DFT results

Within DFT (r2SCAN), BaAg<sub>5</sub> (No. 216) is found to have a L* value of 81, a CIELAB a* of 3, a CIELAB b* of 6 and a C* (CIELAB color) of 6.
Y<sub>3</sub>Co<sub>4</sub>Ge<sub>4</sub> (No. 71) was studied in DFT (r2SCAN), where its nearest-neighbour Co–Co distance equals 2.38 Å, its first-neighbor distance r(Co–Ge) equals 2.48 Å and its first-neighbor distance r(Y–Ge) equals 2.92 Å.
ZnGaAl<sub>2</sub> (No. 123) was studied in DFT (r2SCAN), where its Ga NQCC (absolute value) equals 9.84 MHz, its maximum gallium nuclear quadrupole resonance (NQR) frequency equals 4.92 MHz, its EFG V<sub>zz</sub> (Al) equals 0.46 ×10²¹ V/m², its asymmetry parameter of the electric field gradient at Al equals 0.26, its Al NQCC (absolute value) equals 1.64 MHz and its maximum aluminum nuclear quadrupole resonance (NQR) frequency equals 0.487 MHz.
Within r2SCAN+U, nickel rhodite (NiRh<sub>2</sub>O<sub>4</sub>) (No. 74) is found to have a modulus of rigidity of 51 GPa and a tensile modulus of 142 GPa.
Within r2SCAN+rVV10 shifted to the HSE06 gap, K2ThBr4Cl2 (C2/m) is found to have a direct absorption onset at α = 1 μm⁻¹ of 5.61 eV, a calculated onset–gap separation (E<sub>onset</sub> − E<sub>gap</sub>) of 0.23 eV, a direct absorption onset at α = 10 μm⁻¹ of 5.73 eV, a coefficient of direct absorption for 589 nm light of 0.00 per μm and an ideal solar conversion efficiency of a 0.5 micron thick PV cell without phonon-assisted absorption of 0.0 %.
YZrCoNiAl (Pmm2) was studied in DFT (r2SCAN), where its cell volume per atom equals 17 Å^3/atom.
BaSr<sub>3</sub>Pt<sub>2</sub> (No. 12) was studied in r2SCAN+rVV10, where its orbital-resolved DOS at E<sub>F</sub> for Ba 5d (eV⁻¹ per Ba atom) equals 0.48, its orbital-resolved DOS at E<sub>F</sub> for Sr 4d (eV⁻¹ per Sr atom) equals 0.32 and its orbital-resolved DOS at E<sub>F</sub> for Pt 5d (eV⁻¹ per Pt atom) equals 0.046.
Within DFT (r2SCAN), bixbyite indium(III) oxide (No. 206) is found to have a static dielectric constant κ of 10.
Zn<sub>2</sub>ZrO<sub>4</sub> (No. 55) was studied in DFT-PBEsol, where its bulk modulus B equals 166 GPa.
Within DFT (r2SCAN), LaIrGe<sub>2</sub> (No. 63) is found to have an interband imaginary permittivity ε″ at 3 eV of 10 and an interband imaginary permittivity ε″ at 5 eV of 9.7.
GaTiSbO6 (Pbcn) was studied in r2SCAN+rVV10, where its cell volume per atom equals 10 Å^3/atom.
K<sub>2</sub>CuUCl<sub>8</sub> (No. 10) was studied in r2SCAN+U, where its cell volume per atom equals 33 Å^3/atom.
Within DFT (r2SCAN), La<sub>3</sub>Pt<sub>2</sub>ZnIn<sub>3</sub> (No. 189) is found to have a modulus of rigidity of 36.9 GPa, a tensile modulus of 96.2 GPa, a negative ratio of transverse to axial strain of 0.30, a crystallographic density D<sub>x</sub> of 9.28 g/cm3, a bulk modulus of 81.5 GPa and an A<sub>U</sub> of 0.31.
a Ta<sub>3</sub>B<sub>2</sub>(110) [P4/mbm]/SiO<sub>2</sub>(101) [P4<sub>1</sub>2<sub>1</sub>2] stack was studied in r2SCAN+rVV10 with HSE06 band edges (remark: this method failed a lab check: a barrier's change between two metals on one substrate), where its barrier height Φ<sub>Bn</sub> equals 2.27 eV and its barrier height Φ<sub>Bp</sub> equals 5.28 eV.
Hf2ZrAg (P4/mmm) was studied in DFT (r2SCAN), where its calculated E<sub>g</sub> (with SOC) equals 0.00 eV.
Sr2PdAu4Sn3 (P-4m2) was studied in DFT (r2SCAN), where its reflectivity (450 nm) equals 56 %, its reflectivity (550 nm) equals 57 %, its reflectivity (633 nm) equals 58 % and its reflectivity (650 nm) equals 58 %.
Within DFT (r2SCAN), Fe<sub>2</sub>Pd<sub>2</sub>Pt<sub>5</sub> (No. 12) is found to have a magnetic moment on the iron atom of 3.47 μB and a magnetic moment on the palladium atom of 0.33 μB.
Within hybrid DFT (HSE06), Lu2RuO5 (P21/c) is found to have a calculated min. direct gap of 2.27 eV and a crystallographic density D<sub>x</sub> of 9.17 g/cm3.
the (40-1) C<sub>9</sub>H<sub>6</sub>CoN<sub>6</sub>O<sub>2</sub> surface (No. 12) (N (out of C<sub>2</sub>H<sub>4</sub>N) termination above 3 N (out of C<sub>2</sub>N<sub>3</sub>), 2 C (out of C<sub>2</sub>N<sub>3</sub>), H<sub>2</sub>N, N, 2 O, C, C<sub>2</sub>H<sub>4</sub> (out of C<sub>2</sub>H<sub>4</sub>N) and 2 C) was studied in r2SCAN+rVV10, where its site-projected magnetic moment of the outermost Co atoms equals 2.45 μB.
Y<sub>2</sub>Mn<sub>2</sub>Co<sub>15</sub> (No. 166) was studied in DFT (r2SCAN), where its ⟨V<sub>Bader</sub>⟩(Y) equals 14.1 Å3, its ⟨V<sub>Bader</sub>⟩(Mn) equals 11.4 Å3 and its ⟨V<sub>Bader</sub>⟩(Co) equals 12.9 Å3.
The point defect Si<sub>B</sub> in Sr<sub>7</sub>Hf(BO<sub>3</sub>)<sub>6</sub> (No. 148) was studied in r2SCAN with HSE06 band edges, where its (+/−) defect level above the top of the valence band equals 4.59 eV and its (+/−) defect level below the bottom of the conduction band equals 1.53 eV.
The point defect V<sub>Zn</sub> in red zinc diphosphide was studied in r2SCAN with HSE06 band edges (remark: further charges may be stable), where its free-to-bound emission linewidth at 300 K (electron capture in charge state -1) equals 0.21 eV.
the (110) ScHfPt<sub>6</sub> surface (No. 225) was studied in DFT (r2SCAN), where its work function equals 4.4 eV.
Within hybrid DFT (HSE06), the (001) MnP-type nickel monosilicide surface (No. 62) (8.3 Å film) is found to have a work function of 4.5 eV. When NiSi (Pnma) is measured, the work function is 4.84 eV (approximate value).